{"compound": "sodium copper arsenide (NaCuAs)", "space_group": "P63/mmc, no. 194", "method": "DFT-r2SCAN", "cell volume (6 atoms) [Å³]": 122.8}
{"compound": "La-Sn-Bi compound LaSnBi", "space_group": "Cmcm, no. 63", "method": "DFT-r2SCAN", "cell volume [Å³]": 379.6, "number of formula units Z": 4, "volume per atom [Å³]": 31.63}
{"compound": "ordered Mg0.2Cd0.4Hg0.4S", "space_group": "I-4m2, no. 119", "method": "r2SCAN+D4", "cell volume (20 atoms) [Å³]": 495.5, "volume per atom [Å³]": 24.78}
{"compound": "Pb2LuSbO6", "space_group": "P21/c, no. 14", "method": "r2SCANh", "cell volume [Å³]": 279.4, "number of formula units Z": 2}
{"compound": "potassium tin fluoride (K3SnF7)", "space_group": "Cm, no. 8", "method": "DFT-r2SCAN", "cell volume [Å³]": 374.4, "number of atoms in the cell": 22, "volume per atom [Å³]": 17.02}
{"compound": "calcium nickel oxide (CaNiO3)", "space_group": "Pm-3m, no. 221", "method": "HSE12s", "cell volume [Å³]": 51.94, "number of atoms in the cell": 5}
{"compound": "C22H18Cr2HgO10", "space_group": "P-1", "method": "r2SCAN+rVV10", "cell volume [Å³]": 555.4, "number of formula units Z": 1}
{"compound": "NbMo3SSe7", "space_group": "Pm, no. 6", "method": "vdW-DF2", "cell volume [Å³]": 280.4, "number of atoms in the cell": 12}